First-principles data

compound  space group  method  result
PbSe  I4/mmm, tetragonal  DFT-LDA  unit-cell volume (4 atoms) 110.7 Å³
PbGeTi2O6  I4mm  vdW-DF  cell volume (20 atoms) 292.1 Å³
ZrIrCuIn  F-43m  LDA+SOC  unit cell volume 260.8 Å³; number of formula units Z 4
LaPt4Zn2  I4/mmm, tetragonal  DFT-LDA  unit cell volume (14 atoms) 233.3 Å³
InAl2CNO  R-3m, rhombohedral  HISS  unit cell volume (hexagonal axes) 407.3 Å³; number of atoms in the cell 36; volume per atom 11.31 Å³
Mn3FeZn2Al2  Fmmm, orthorhombic  optPBE-vdW  volume of the unit cell 423.5 Å³; number of atoms in the cell 32
Mg16CoAl12  Cm, monoclinic  r2SCAN meta-GGA  unit cell volume 1111 Å³; number of atoms in the cell 58; volume per atom 19.16 Å³
K2V3O8  P4bm, tetragonal  r2SCAN+U  unit cell volume (Z = 2) 415.7 Å³; volume per atom 15.99 Å³
B4AlSbP2As2  Imm2, orthorhombic  PET-MAD-S 1.6 (machine-learned potential)  cell volume (20 atoms) 301.3 Å³
Y3Pt3As2  P-62m, hexagonal  r2SCAN meta-GGA  cell volume 161.3 Å³; number of atoms in the cell 8; volume per atom 20.16 Å³
Mn2VO6  P42/mnm, tetragonal  r2SCAN+U  unit cell volume (Z = 2) 171.0 Å³
GeSb2Se4  I-4m2  MACE-MPA-0 (machine-learned potential)  unit-cell volume (Z = 2) 371.1 Å³